BeCH4Br2 (Ama2) by BSE on r2SCAN → Be K-edge XLD 9.8 Mb, redshift of the first beryllium K-edge peak from the conduction band onset by the Bethe-Salpeter equation 3.2 eV